Computed values

crystal; space group; theory; result; measured
RaSrCaSeO6; F-43m; r2SCAN meta-GGA; "electron effective mass for density of states calculations 0.51 m_e; effective density of states for electrons at room temperature 9.2e+18 cm⁻³; energy separation to the next conduction band 2.73 eV; effective mass (holes) 2.7 m_e; DOS effective mass m*_DOS (holes) 8.6 m_e; valence band effective density of states Nv at room temperature 6.3e+20 cm⁻³"; -
silver aluminium sulfide (AgAlS2); R-3m, #166; r2SCAN shifted to the HSE06 gap; "long-wavelength refractive index 2.49; clamped-ion dielectric permittivity ε(∞) 6.20; optical constant n at 589 nm 2.64; double refraction at long wavelengths 0.213; double refraction for 589 nm light 0.226; νd 13"; AgAlS2 (chalcopyrite, I-42d): refractive index = 2.3
MnCr2VTe6; I41/amd, #141; r2SCAN with spin-orbit coupling, self-consistent; "MCA constant K from self-consistent r2SCAN calculations 0.10 MJ/m³; magnetocrystalline anisotropy energy (MAE) per magnetic atom from self-consistent r²SCAN calculations 0.045 meV"; -
MnNiRuSn; F-43m, #216; r2SCAN meta-GGA; "Im ε_inter at ħω = 0.5 eV 27; Im ε_inter at ħω = 0.75 eV 13; Im ε_inter at ħω = 1 eV 12; Im ε_inter at ħω = 1.25 eV 16; Im ε_inter at ħω = 1.5 eV 19; Im ε_inter at ħω = 2 eV 18"; -